First-principles data

crystal  space group  case  lab value  functional  remark  result
SrAlON  Pca21  -  -  r²SCAN  -  hydrostatic bulk modulus 114 GPa
Br1 La1 O4 Tc1  C2/m  -  -  r²SCAN  -  electron density of states mass 3.7 m_e; effective density of conduction states at 300 K 1.8e+20 per cm³; distance to the next conduction band of its spin 0.20 eV; hole density of states mass 17 m_e; effective density of valence states at 300 K 1.8e+21 per cm³; distance to the next valence band of its spin 0.00 eV
rhombohedral MoS2 (0001)/cubic HfO2 (111) stack  -  -  the interface of HfO2 with MoS2: conduction band offset = 1.52 eV (HfO2's edge is the higher, monolayer MoS2)  r2SCAN+rVV10 with HSE06 band edges  -  valence offset (film less substrate) 2.23 eV; conduction offset (film less substrate) -1.79 eV
Ga1 Mn3 Ni4  P4/mmm  -  -  r²SCAN  -  formation energy -0.31 eV per atom
Ca2Pd2ZnGa  Ibam  -  -  r²SCAN  -  formation energy -0.63 eV per atom
Al5 As4 Sb1  I-4  +0.75% uniaxial strain along [001]  -  GGA-PBEsol  doubtful  electron effective mass 0.31 electron masses
HgBeSe2  I-42d  holes  -  r2SCAN + spin-orbit coupling  -  Seebeck coefficient at 900 K (doping 1e+18 per cm³) 684 μV/K; Seebeck coefficient at 900 K (doping 1e+19 per cm³) 487 μV/K; Seebeck coefficient at 900 K (doping 1e+20 per cm³) 295 μV/K; Seebeck coefficient at 900 K (doping 1e+21 per cm³) 136 μV/K
BiIn3Te4  I4/mmm  interstitial Li  -  r2SCAN+rVV10  -  volume that one added Li atom takes up 25.9 Å³; change of the cell's net moment with one Li atom added 0.00 μB
Li15 Mn4 O13 P7  P2  -  -  HSE  -  formation energy -1.87 eV per atom
Hf1 O4 Sn1  Pnc2  -  -  r²SCAN  -  static dielectric constant 15.6
Ag2 Al7 Y3  R-3m  -  -  r²SCAN  -  interband ε2 (3 eV) 17; interband ε2 (5 eV) 6.6
rhombohedral Ni3Se2 (01-12)/orthorhombic PbBi2S4 (001)  -  -  -  r2SCAN+rVV10  -  shortest distance across 2.24 Å; interface dipole -0.234 eV
In2 Mg2 S4 Se1  P-3m1  -  -  r2SCAN+rVV10  -  vibrational free energy (50 K) 36 meV/atom; vibrational free energy (100 K) 33 meV/atom; vibrational free energy (200 K) 15 meV/atom; vibrational free energy (298 K) -12 meV/atom; vibrational free energy (600 K) -139 meV/atom; vibrational free energy (1000 K) -365 meV/atom
Co1 O4 Pd1 Zn1  Imma  at 300 K  -  r2SCAN+U  -  lattice thermal conductivity (a) 18 W/(m K); lattice thermal conductivity (b) 27 W/(m K); lattice thermal conductivity (c) 19 W/(m K)
Sr2Pd3AuZn4  P-4m2  -  -  r²SCAN  -  states at the Fermi level per eV per atom of its element (Sr 4d) 0.45; states at the Fermi level per eV per atom of its element (Pd 4d) 0.14; states at the Fermi level per eV per atom of its element (Au 5d) 0.074; states at the Fermi level per eV per atom of its element (Zn 3d) 0.006
51R-SiC  -  -  -  r²SCAN  -  elastic constant (C11) 526 GPa; elastic constant (C12) 110 GPa; elastic constant (C13) 51.4 GPa; elastic constant (C33) 576 GPa; elastic constant (C44) 172 GPa; elastic constant (C14) 3.1 GPa